Crystal, Space group, Functional, Result
Al1 Cd1 Cl6 In1, "P312, #149", r2SCAN+rVV10, cell volume 247.4 Å³; number of atoms in the cell 9; volume per atom 27.49 Å³
Ba2 O6 Pb1 Sn1, "Fm-3m, #225", DFT-PBEsol, cell volume V (Z = 4) 593.2 Å³
In5GaP5As, P3m1, DFT-r2SCAN, unit cell volume (12 atoms) 303.1 Å³; volume per atom 25.26 Å³
Ge1 Mg2 S4, "Fd-3m, #227", SevenNet-0 (machine-learned potential), unit cell volume 1121 Å³; number of formula units Z 8